Q: What does r²SCAN give for Pa2O2N in P-3m1?
A: The volume of the conventional unit cell is 70.95 Å³, the number of atoms in the cell is 5 and the volume per atom is 14.19 Å³.

Q: What does r²SCAN+D3(BJ) give for C2H7N3S2 in P-1?
A: The volume of the conventional unit cell (Z = 2) is 269.7 Å³.

Task: estimate the PW91 result for In4Ni3Pt in R3.
Answer: volume of the conventional unit cell (hexagonal axes) 401.1 Å³, number of formula units Z 3 and volume per atom 16.71 Å³

Task: estimate the EAM (force field) result for PtPd2Ag6 in C2/m.
Answer: volume of the conventional unit cell (18 atoms) 286.1 Å³ and volume per atom 15.90 Å³

Task: estimate the HSE06+D3(BJ) result for Zr2PSe2 in C2/m.
Answer: volume of the conventional unit cell (Z = 2) 208.5 Å³ and volume per atom 20.85 Å³

Q: What does PET-MAD-S 1.6 (machine-learned potential) give for PtCoRuSi6 in P3m1?
A: The volume of the conventional unit cell is 130.0 Å³ and the number of formula units Z is 1.

Q: What does GGA-PBEsol give for Cu2Si2PBi3 in C2?
A: The volume of the conventional unit cell (16 atoms) is 394.7 Å³.

Task: estimate the r²SCAN result for Cu2AgSbTe4 in I-42m.
Answer: volume of the conventional unit cell 472.8 Å³ and number of formula units Z 2

Task: estimate the GGA-PBEsol result for In6P3Sb2As in Cm.
Answer: volume of the conventional unit cell (24 atoms) 690.9 Å³

Q: What does r²SCAN give for Zr2HfGe2 in P3m1?
A: The volume of the conventional unit cell is 224.7 Å³, the number of formula units Z is 2 and the volume per atom is 22.47 Å³.

Task: estimate the r²SCAN result for PdPbNaO4 in C2/c.
Answer: volume of the conventional unit cell (Z = 4) 395.6 Å³

Q: What does AM05 give for zincblende aluminium phosphide in F-43m?
A: The volume of the conventional unit cell (8 atoms) is 166.1 Å³.

Q: What does HSE06 give for SnCd2S2Te in P3m1?
A: The volume of the conventional unit cell (6 atoms) is 189.4 Å³.

Task: estimate the r²SCAN result for AgCs2BAs2 in C2/m.
Answer: volume of the conventional unit cell 424.3 Å³ and number of atoms in the cell 12

Q: What does PET-OMat-S (machine-learned potential) give for PtIrRuMo3 in Amm2?
A: The volume of the conventional unit cell (Z = 4) is 361.3 Å³ and the volume per atom is 15.05 Å³.

Task: estimate the r²SCAN result for Ta2Ti6O in I4/mmm.
Answer: volume of the conventional unit cell 285.8 Å³ and number of formula units Z 2